Computed values

At the r²SCAN level, NpPdAgO6 (space group C2/c, no. 15) shows a closest Np–O contact distance of 1.99 Å, a closest Pd–O contact distance of 2.00 Å and a closest Ag–O contact distance of 2.16 Å.
At the r²SCAN level, AlLa7 (space group Fm-3m, no. 225) shows a closest La–Al contact distance of 3.61 Å and a shortest La–La distance of 3.61 Å.
At the r²SCAN level, SnAlAu4Cu2 (space group R-3m, no. 166) shows a closest Au–Al contact distance of 2.61 Å, a closest Cu–Au contact distance of 2.67 Å and a closest Au–Sn contact distance of 2.84 Å.
According to r²SCAN, Ca5Pt (space group Pnma) has a closest Ca–Pt contact distance of 2.87 Å.
At the r²SCAN level, ZrMg2Sc3 (space group P4/mmm, no. 123) shows a closest Sc–Mg contact distance of 3.18 Å and a closest Sc–Zr contact distance of 3.18 Å.
At the r2SCAN+U level, Fe3Fr2F8 (space group C2/m, no. 12) shows a closest Fe–F contact distance of 2.02 Å and a closest Fr–F contact distance of 2.90 Å.
According to r²SCAN, AlZn2MgCa (space group I-4m2, no. 119) has a shortest Zn–Zn distance of 2.46 Å, a closest Mg–Zn contact distance of 2.67 Å, a closest Zn–Al contact distance of 2.67 Å and a closest Ca–Zn contact distance of 3.25 Å.
At the r²SCAN level, CaAgC2O6 (space group C2/c, no. 15) shows a closest C–O contact distance of 1.28 Å, a closest Ag–O contact distance of 2.15 Å and a closest Ca–O contact distance of 2.30 Å.
At the r²SCAN level, Ba3YSb2O9 (space group P-3m1) shows a closest Sb–O contact distance of 2.00 Å, a closest Y–O contact distance of 2.22 Å and a closest Ba–O contact distance of 2.96 Å.
At the r²SCAN level, Ni2MgSc (space group Fm-3m, no. 225) shows a closest Mg–Ni contact distance of 2.67 Å and a closest Sc–Ni contact distance of 2.67 Å.
According to r2SCAN+rVV10, BaAt3 (space group P2_1/m, no. 11) has a shortest At–At distance of 3.34 Å and a closest Ba–At contact distance of 3.59 Å.
According to r2SCAN+rVV10, PtCeCl6 (space group C2/m, no. 12) has a closest Pt–Cl contact distance of 2.32 Å and a closest Ce–Cl contact distance of 2.52 Å.
At the r²SCAN level, Cu2YLiP2 (space group P-3m1, no. 164) shows a closest Cu–P contact distance of 2.33 Å, a closest Li–Cu contact distance of 2.55 Å and a closest Y–P contact distance of 2.87 Å.
At the r2SCAN+rVV10 level, LiCmTe2 (space group R-3m) shows a closest Li–Te contact distance of 3.05 Å and a Cm–Te nearest-neighbor distance of 3.12 Å.
According to r²SCAN, Zn7Ag2Y3 (space group R-3m, no. 166) has a shortest Zn–Zn distance of 2.66 Å, a closest Ag–Zn contact distance of 2.69 Å, a closest Y–Zn contact distance of 3.08 Å and a closest Y–Ag contact distance of 3.12 Å.
According to r²SCAN, Al2Sr3O5Cl2 (space group P2_12_12_1, no. 19) has a closest Al–O contact distance of 1.73 Å, a closest Sr–O contact distance of 2.43 Å and a closest O–Cl contact distance of 3.01 Å.
At the r²SCAN level, LaRuAl11 (space group C2/m) shows a shortest Al–Al distance of 2.60 Å, a closest Ru–Al contact distance of 2.60 Å and a closest La–Al contact distance of 3.28 Å.
According to r²SCAN, SrCu6Ga6 (space group Immm) has a shortest Cu–Cu distance of 2.53 Å, a closest Cu–Ga contact distance of 2.53 Å, a shortest Ga–Ga distance of 2.61 Å and a closest Sr–Ga contact distance of 3.03 Å.
At the r2SCAN+rVV10 level, CdCaCs2I6 (space group P-3m1, no. 164) shows a closest Cd–I contact distance of 3.00 Å, a closest Ca–I contact distance of 3.08 Å and a closest Cs–I contact distance of 4.15 Å.
According to r²SCAN, TiSrLi2O4 (space group P3_121, no. 152) has a closest Ti–O contact distance of 1.81 Å, a closest Li–O contact distance of 1.93 Å and a closest Sr–O contact distance of 2.60 Å.
At the r2SCAN+rVV10 level, NaH2Cl (space group Cmcm, no. 63) shows a shortest H–H distance of 0.75 Å, a closest Na–H contact distance of 2.58 Å and a closest Na–Cl contact distance of 2.68 Å.
According to r2SCAN+rVV10, UBr2Cl2 (space group C2/m) has a closest U–Br contact distance of 2.65 Å and a closest U–Cl contact distance of 2.72 Å.
At the r2SCAN+rVV10 level, C20H16Cu2N4O21V8 (space group P-1) shows a closest H–C contact distance of 1.08 Å, a closest N–C contact distance of 1.33 Å, a closest V–O contact distance of 1.59 Å and a closest Cu–O contact distance of 1.93 Å.
According to r²SCAN, stillwellite-type barium borophosphate has a closest B–O contact distance of 1.44 Å, a closest P–O contact distance of 1.50 Å and a closest Ba–O contact distance of 2.68 Å.